Simulation summary

amorphous Sc0.8Hf0.2O0.97N0.42 on 4H-SiC / r²SCAN with hybrid band edges (remark: a learned potential made the glass) / valence band offset (hole barrier) 0.911 eV
AgInS₂(101) (I-42d)/CdSe(110) (F-43m) heterostructure / r²SCAN+rVV10 with HSE06 band edges / valence band step from CdSe to AgInS₂ 0.203 eV / conduction band step from CdSe to AgInS₂ 0.266 eV
LuAgSSe (R-3m, rhombohedral) / optB88-vdW / formation enthalpy -1.32 eV atom⁻¹
Pb2HfZrO6 (R3) / HSE06+BSE / electron–hole binding energy of the lowest direct excitonic state 0.633 eV / photon energy of the first optically allowed exciton resonance 4.097 eV / BSE refractive index at 589 nm 2.286
Pd₅AlGe (P4/mmm, tetragonal) / r2SCAN / mean imaginary dielectric constant ε₂ due to interband transitions at wavelengths of 800 to 2500 nm 25
HfC(110)/Os(0001) interface / r²SCAN+rVV10 / equilibrium interface separation deq 1.60 Å
AgRuO₃ (Pmmm, orthorhombic) / r2SCAN / volume-normalised absorption cross-section of a small spherical particle in water over 400–700 nm 16 μm²/μm³ / volume-normalised absorption cross-section of a small spherical particle in water over 700–1350 nm 11 μm²/μm³
Ba₂SrIn₂ (P-3m1, trigonal) / r2SCAN / volume-normalised absorption cross-section of a small spherical particle in water over 400–700 nm 33 μm²/μm³ / volume-normalised absorption cross-section of a small spherical particle in water over 700–1350 nm 6.2 μm²/μm³
ThCr2Si2-type SrCo₂Si₂ / r2SCAN / electrical resistivity at 300 K 15.0 micro-ohm cm
TaW₂Ti (C2/m, monoclinic) / HSE06 / lowest zone-center optical phonon frequency (negative if imaginary) 121.3 cm^-1
AgGe₂Te₃ (Immm, orthorhombic) / r²SCAN+rVV10 / computed SOC-corrected band gap 0.00 eV
P₂TeSe₆ (R3, rhombohedral) / r²SCAN + SOC (remark: The undoped crystal's own electrons and holes change the coefficient by 10 μV/K or more up to 10¹⁸ per cm³ at 900 K, and the second set's often at heavier doping and lower temperature too. Those values hang on the gap, and on giving electrons and holes the same relaxation time. r2SCAN usually makes a gap too narrow. HSE06 gives these bands a gap of 1.58 eV) / thermopower S (undoped, a direction, 600 K) 300 uV/K / thermopower S (undoped, a direction, 900 K) 305 uV/K / undoped thermopower at 900 K with ∇T along c 106 uV/K
K2LiBiCl6 (P21/c) / r²SCAN+rVV10 / energy above hull (E_hull) 25 meV/atom / cohesion energy 3.26 eV atom⁻¹ / ρ_calc 3.18 g/cm^3 / formation energy with SOC -1.823 eV atom⁻¹
Sr₅Cu₂O₈ (I4/mmm, tetragonal) / r2SCAN / pressure derivative of the highest mode frequency 5.1 cm-1/GPa / γi of the highest-frequency mode 0.94 / minimum mode Grüneisen parameter for frequencies at or above 50 cm-1 0.2 / bulk modulus of elasticity 106 GPa
Y₃Fe₂B₂N₃ (I4/mmm, tetragonal) / r2SCAN / magnetic moment 0.32 μB per atom
LaMnO₄ (I4₁/amd, tetragonal) / HSE06 / largest unsigned sphere-projected magnetic moment among manganese sites 1.54 μB
Rb₃CuHg₂Cl₈ (P-3m1, trigonal) / r²SCAN+rVV10 / basal-plane hole effective mass 1.8 m_e / c-axis hole effective mass 32 m_e
wurtzite zinc monoxide (P6₃mc, hexagonal), complex formed by N substituting for O and Cl substituting for O (NO–ClO) / r2SCAN / transition level ε(+1/0) measured from the VBM 0.27 eV
V₆RuMo (P4/mmm, tetragonal) / LDA / density of states within about 0.2 eV of the Fermi energy 0.882 states/eV per atom
Ge₄As₂Te₇(0001) (R-3m) grown on InPS₄(100) (I-4) / r²SCAN+rVV10 / separation work 0.17 J/m² / shortest distance across the interface 3.52 Å
Ba₈Sr₆Ni (R-3, rhombohedral) / r2SCAN / d(log moment)/d(log volume) 0.09 / B 10.4 GPa
SnPb₃ (P-4m2, tetragonal) / r2SCAN / computed band gap 0.00 eV
V₂Ni₆Cu (P4₂/mnm, tetragonal) / r2SCAN / mean Bader basin volume V_Bader of V 9.2 Å³ / mean Bader basin volume V_Bader of Ni 11.5 Å³ / mean Bader basin volume V_Bader of Cu 11.2 Å³
La₂AuZnGe₂ (Pmm2, orthorhombic) / r2SCAN / density of states at the Fermi level 0.53 per eV per atom